1. Fe2Cr2O9 (P-1, #2): r2SCAN+U+rVV10 density 3.66 g/cm³, energy above competing phases 59 meV/atom
2. Hf2NiRuSb2 (I-42d, #122): r2SCAN shifted to the HSE06 gap calculated onset above band gap 0.70 eV, onset of direct absorption at 10 per μm 1.88 eV, direct absorption at 589 nm 17 per μm, efficiency of an ideal solar cell 0.5 μm thick by direct absorption 14.2 %
3. Nb3Au (P4/mmm, #123): OFR2 density of states within about 0.2 eV of the Fermi level 0.957 states/eV per atom, mean Fermi velocity 3.610 10⁵ m/s
4. BaGeAs2O8 (C2/m, #12): PBEsol (remark: without LO-TO splitting) top optical phonon 896 cm⁻¹
5. Mn5GaSe8 (F-43m, #216): r2SCAN net moment 0.9 μB per atom
6. BaZnOSe (Cmcm, #63), holes: r2SCAN + spin-orbit coupling highest power factor over relaxation time (300 K) 4.4 ×10¹⁰ W/(m K² s), highest power factor over relaxation time (600 K) 12 ×10¹⁰ W/(m K² s), highest power factor over relaxation time (900 K) 21 ×10¹⁰ W/(m K² s)
7. BaPdAg2 (R-3m, #166): r2SCAN (remark: doubtful) resistivity at 300 K 25 μΩ cm
8. AcAg2BS4 (I222, #23), under uniaxial strain of -3.6% in the [100] direction: PET-OMat-S (machine-learned potential) lowest optical phonon at the zone centre (negative if imaginary) 23.08 cm⁻¹
9. AgPSe (Pnma, #62), ε_biax = -1.6% in the (001) plane: PBEsol volume 22 Å³ per atom
10. Sr3GeO5 (P-43m, #215): r2SCAN strongest infrared line 734 cm-1, strongest infrared line's intensity 1512 km/mol, total infrared intensity 4774 km/mol, highest polar longitudinal frequency 779 cm-1
11. MnAlO(PO4) (P2_1/c, #14), evaluated at temperature T = 300 K: r2SCAN+U lattice thermal conductivity 5.1 W/(m K), isotopically pure lattice thermal conductivity 5.1 W/(m K), lattice thermal conductivity in 100 nm grains 3.5 W/(m K), lattice thermal diffusivity 2.5 mm²/s, isochoric heat capacity 2.07 MJ/(m³ K), heat capacity weighted anharmonic linewidth percent of frequency 1.8
12. CoPt2Ni4, (100) film, ≈8-Å-thick layer with the outermost Pt substituted by Pd, indices in the ordered crystal's lattice basis: PBEsol mean distance to the nearest neighbour 2.456 Å, height between the outermost atoms 7.707 Å, distance from a replaced site to the nearest atom of the rest of the film 2.466 Å